{"formula": "MnSbS2Cl(010) surface", "sg": "Pnma", "case": "d_slab = 5.7 Å", "xc": "r2SCAN+rVV10", "remark": "not the ground state", "surface IP [eV]": 5.1}
{"formula": "La2WO6", "sg": "Pmn21", "case": "(110) surface, ending in O over 2 O, half a plane of W, La2O, 2 O, O and LaO2, from the bulk band edges", "xc": "HSE", "surface IP [eV]": 7.4}
{"formula": "AlP(100) surface", "sg": "P42/mnm", "xc": "r²SCAN", "surface IP [eV]": 6.0}
{"formula": "Hg2CdTe3(110) surface", "sg": "F222", "case": "d_slab = 6.0 Å", "xc": "GGA-PBEsol", "surface IP [eV]": 5.2}
{"formula": "BiS2", "sg": "C2/m", "case": "(001) surface, ending in S over S and Bi, from the bulk band edges", "xc": "HSE", "surface IP [eV]": 6.2}
{"formula": "Ba4FeNbO8", "sg": "P21/c", "case": "(100) surface", "xc": "r2SCAN+U", "surface IP [eV]": 2.9}
{"formula": "AlHg2AgTe4(110) surface", "sg": "I-42m", "case": "Te termination above 2 Hg, from the bulk band edges", "xc": "HSE", "surface IP [eV]": 5.5}
{"formula": "CaAgSb", "sg": "Pnma", "case": "(010) surface, 9.1 Å film", "xc": "HSE", "surface IP [eV]": 3.9}